DFT results

formula; space group; system; theory; result
YInO3; P63cm; -; DFT-r2SCAN; "relative permittivity εr (electronic contribution, averaged over directions) 4.053; directionally averaged long-wavelength refractive index 2.013; birefringence (ne − no) 0.028"
tetragonal Li2BaSnO4; No. 121; -; DFT (LDA); "relative permittivity εr (electronic contribution, averaged over directions) 3.744; directionally averaged long-wavelength refractive index 1.935; birefringence (ne − no) 0.042"
Sr2OPo; P4/nmm; +1.5% shear strain between [001] and [110]; r2SCAN+D3(BJ); "relative permittivity εr (electronic contribution, averaged over directions) 5.282; directionally averaged long-wavelength refractive index 2.298"